Q: What does r²SCAN give for cubic CaRh₂O₄ (space group Fd3̄m, no. 227) (300 K)?
A: The cutoff frequency for 50% of the phonon heat transport in 100 nm grains is 108 1/cm and the cutoff frequency for 90% of the phonon heat transport in 100 nm grains is 248 1/cm.

Q: What does r²SCAN give for rhombohedral AuOCl (gold oxychloride) (space group R3̄, no. 148) (600 K)?
A: The cutoff frequency for 50% of the phonon heat transport in 100 nm grains is 32 1/cm and the cutoff frequency for 90% of the phonon heat transport in 100 nm grains is 94 1/cm.